Formula	Symmetry	Method	Result
Ca3Au8Al3	C2/m, No. 12	r2SCAN	n(Au 5d) per atom summed over filled states 9.7; occupied Au 5d band center relative to the Fermi level -4.97 eV; n(Al 3p) per atom summed over filled states 2.6; occupied Al 3p band center relative to the Fermi level -3.55 eV
Ca2PtAu3Al4	P-4m2, No. 115	r2SCAN	n(Pt 5d) per atom summed over filled states 9.2; occupied Pt 5d band center relative to the Fermi level -3.62 eV; n(Au 5d) per atom summed over filled states 9.6; occupied Au 5d band center relative to the Fermi level -5.61 eV; n(Al 3p) per atom summed over filled states 2.5; occupied Al 3p band center relative to the Fermi level -3.28 eV
Sc5Mg2Rh2Ag	P4/mbm, No. 127	r2SCAN	n(Sc 3d) per atom summed over filled states 1.9; occupied Sc 3d band center relative to the Fermi level -1.70 eV; n(Rh 4d) per atom summed over filled states 8.5; occupied Rh 4d band center relative to the Fermi level -2.88 eV; n(Ag 4d) per atom summed over filled states 9.7; occupied Ag 4d band center relative to the Fermi level -5.44 eV
PbPdCl4	I-4m2, No. 119	r²SCAN+rVV10	n(Pb 6s) per atom summed over filled states 2.0; Pb 6s-band center vs. VBM (occupied states) -6.56 eV; n(Pb 6p) per atom summed over filled states 1.2; n(Pd 4d) per atom summed over filled states 8.8; Pd 4d-band center vs. VBM (occupied states) -1.72 eV; n(Cl 3p) per atom summed over filled states 5.4
Cs3Rb4Au5O2	Immm, No. 71	r2SCAN	n(Cs 5p) per atom summed over filled states 5.9; Cs 5p-band center vs. VBM (occupied states) -8.92 eV; n(Rb 4p) per atom summed over filled states 6.0; Rb 4p-band center vs. VBM (occupied states) -11.76 eV; n(Au 5d) per atom summed over filled states 9.8; Au 5d-band center vs. VBM (occupied states) -2.93 eV
Hf2AlSn3	Amm2, No. 38	r2SCAN	n(Hf 5d) per atom summed over filled states 3.3; occupied Hf 5d band center relative to the Fermi level -2.27 eV; n(Al 3p) per atom summed over filled states 2.1; occupied Al 3p band center relative to the Fermi level -3.66 eV; n(Sn 5s) per atom summed over filled states 1.3; occupied Sn 5s band center relative to the Fermi level -7.78 eV
LaPtAl	P-62m	r2SCAN	n(La 5d) per atom summed over filled states 2.2; occupied La 5d band center relative to the Fermi level -2.73 eV; n(La 4f) per atom summed over filled states 0.2; occupied La 4f band center relative to the Fermi level -2.19 eV; n(Pt 5d) per atom summed over filled states 8.9; occupied Pt 5d band center relative to the Fermi level -3.67 eV
Rb3Pb2NpTe6	C2/m, No. 12	r²SCAN+rVV10	n(Np 5f) per atom summed over filled states 4.0; occupied Np 5f band center relative to the Fermi level -0.86 eV; n(Te 5s) per atom summed over filled states 1.8; occupied Te 5s band center relative to the Fermi level -9.98 eV; n(Te 5p) per atom summed over filled states 4.6; occupied Te 5p band center relative to the Fermi level -1.37 eV
CaVOS2	C2/m, No. 12	r2SCAN	n(V 3d) per atom summed over filled states 3.3; occupied V 3d band center relative to the Fermi level -2.70 eV; n(O 2p) per atom summed over filled states 5.1; occupied O 2p band center relative to the Fermi level -3.70 eV; n(S 3p) per atom summed over filled states 4.8; occupied S 3p band center relative to the Fermi level -2.85 eV
Y2CrFe	R3m, No. 160	r2SCAN	n(Y 4d) per atom summed over filled states 2.0; occupied Y 4d band center relative to the Fermi level -1.29 eV; n(Cr 3d) per atom summed over filled states 5.1; occupied Cr 3d band center relative to the Fermi level -2.36 eV; n(Fe 3d) per atom summed over filled states 6.7; occupied Fe 3d band center relative to the Fermi level -2.76 eV
Y2Zn3Si	Pmc21	r2SCAN	n(Y 4d) per atom summed over filled states 2.5; occupied Y 4d band center relative to the Fermi level -2.19 eV; n(Zn 3d) per atom summed over filled states 9.9; occupied Zn 3d band center relative to the Fermi level -7.45 eV; n(Si 3p) per atom summed over filled states 3.6; occupied Si 3p band center relative to the Fermi level -2.77 eV
Li2AlVO4	P-1, No. 2	r²SCAN+U	n(Al 3p) per atom summed over filled states 0.6; Al 3p-band center vs. VBM (occupied states) -5.69 eV; n(V 3d) per atom summed over filled states 3.2; V 3d-band center vs. VBM (occupied states) -2.38 eV; n(O 2p) per atom summed over filled states 5.2; O 2p-band center vs. VBM (occupied states) -4.28 eV
Sr2InZrO6	P2_1/c, No. 14	r2SCAN	n(In 5s) per atom summed over filled states 0.5; occupied In 5s band center relative to the Fermi level -4.72 eV; n(In 5p) per atom summed over filled states 0.7; occupied In 5p band center relative to the Fermi level -2.84 eV; n(Zr 4d) per atom summed over filled states 1.9; occupied Zr 4d band center relative to the Fermi level -2.51 eV
K2PtAs2	Cmcm	r²SCAN+rVV10	n(As 4p) per atom summed over filled states 3.8; As 4p-band center vs. VBM (occupied states) -3.37 eV
Sr2HoReO6	Fm-3m, No. 225	r2SCAN	n(Ho 5d) per atom summed over filled states 1.5; occupied Ho 5d band center relative to the Fermi level -5.19 eV; n(Re 5d) per atom summed over filled states 4.3; occupied Re 5d band center relative to the Fermi level -5.25 eV; n(O 2p) per atom summed over filled states 5.0; occupied O 2p band center relative to the Fermi level -4.66 eV
Mg2Ga	P-62m, No. 189	r2SCAN	n(Ga 4s) per atom summed over filled states 1.6; occupied Ga 4s band center relative to the Fermi level -6.33 eV; n(Ga 4p) per atom summed over filled states 3.6; occupied Ga 4p band center relative to the Fermi level -2.44 eV
CrO(PO4)	P-1	r²SCAN+U+rVV10	n(Cr 3d) per atom summed over filled states 3.9; Cr 3d-band center vs. VBM (occupied states) -4.03 eV; n(P 3p) per atom summed over filled states 1.0; P 3p-band center vs. VBM (occupied states) -5.75 eV; n(O 2p) per atom summed over filled states 4.8; O 2p-band center vs. VBM (occupied states) -3.41 eV
BaMoO3	C222_1, No. 20	r²SCAN+U	n(Ba 5p) per atom summed over filled states 5.9; Ba 5p-band center vs. VBM (occupied states) -12.41 eV; n(Mo 4d) per atom summed over filled states 3.8; Mo 4d-band center vs. VBM (occupied states) -4.04 eV; n(O 2p) per atom summed over filled states 5.0; O 2p-band center vs. VBM (occupied states) -3.82 eV
CsCdHfF7	Cmcm, No. 63	r2SCAN	n(Cs 5p) per atom summed over filled states 6.0; Cs 5p-band center vs. VBM (occupied states) -4.18 eV; n(Cd 4d) per atom summed over filled states 10; Cd 4d-band center vs. VBM (occupied states) -4.66 eV; n(Hf 5d) per atom summed over filled states 1.4; Hf 5d-band center vs. VBM (occupied states) -2.88 eV
Mg4PdAg2	R-3m	r2SCAN	n(Pd 4d) per atom summed over filled states 9.7; occupied Pd 4d band center relative to the Fermi level -3.06 eV; n(Ag 4d) per atom summed over filled states 9.9; occupied Ag 4d band center relative to the Fermi level -5.48 eV
Ca3Cm2Sb3O14	P-1	r2SCAN	n(Sb 5p) per atom summed over filled states 1.1; occupied Sb 5p band center relative to the Fermi level -5.25 eV; n(O 2p) per atom summed over filled states 5.1; occupied O 2p band center relative to the Fermi level -2.87 eV
Ba2PdPt3Sb4	P-4m2, No. 115	r2SCAN	n(Sb 5s) per atom summed over filled states 1.7; occupied Sb 5s band center relative to the Fermi level -9.69 eV; n(Sb 5p) per atom summed over filled states 3.6; occupied Sb 5p band center relative to the Fermi level -3.50 eV
Na3PbIn3I8	R-3m, No. 166	r²SCAN+rVV10	n(Pb 6s) per atom summed over filled states 2.0; Pb 6s-band center vs. VBM (occupied states) -7.61 eV; n(Pb 6p) per atom summed over filled states 1.6; n(In 5s) per atom summed over filled states 2.0; In 5s-band center vs. VBM (occupied states) -2.88 eV; n(In 5p) per atom summed over filled states 1.0
LaGa5	I4/mmm, No. 139	r2SCAN	n(Ga 4p) per atom summed over filled states 2.0; occupied Ga 4p band center relative to the Fermi level -3.71 eV